Computed values

Task: estimate the r2SCAN with HSE06 band edges result for a K_Ba center in Ba3Te2O9 (P63/mmc) (site 4f at 1/3 2/3 0.56) (remark: further charges may be stable).
Answer: unpaired electrons (charge 0) 1 and unpaired electrons (charge -1) 0.00

Task: estimate the r2SCAN+U+rVV10 result for NiIrCl6 (P-31c).
Answer: plasma frequency 1.01 eV, rms Fermi velocity 1.12 ×10⁵ m/s, resistivity times mean free path 59.1 ×10⁻¹⁶ Ω m², lowest plasma frequency 0.99 eV, highest plasma frequency 1.04 eV and resistivity times mean free path along best axis 54.4 ×10⁻¹⁶ Ω m²

Q: What does r²SCAN give for Hg1212 (Ba2CaCu2HgO6) (P4/mmm)?
A: The distance to the next valence band of its spin is 0.00 eV.

Q: What does r2SCAN+U give for the strontium manganese iron oxide Sr6Mn2Fe2O13 (P4/mmm)?
A: The energy of formation is -2.6 eV per atom.

Task: estimate the HSE06 result for the yttrium gallium oxide Y4Ga2O9 (P21/c).
Answer: calculated band gap 5.3 eV

Q: What does r2SCAN+rVV10 give for MgBeTe2 (Pmn21) (at 300 K)?
A: The frequency below which heat is carried (50%) is 46 cm-1 and the frequency below which heat is carried (90%) is 98 cm-1.

Q: What does a dielectric-dependent hybrid + spin-orbit coupling give for the Pb0.5Sr0.5HfO3–SrZrO3 heterointerface, coherently strained to (001)-oriented SrZrO3?
A: The hole barrier from the first layer into the second is 1.197 eV, the calculated first layer's gap is 4.297 eV and the calculated second layer's gap is 5.925 eV.

Q: What does PBEsol give for Ta6AlSn (Pm-3)?
A: The density is 14.47 g/cm³, the energy above competing phases is 57 meV/atom and the states at Fermi level is 1.51 per eV per atom.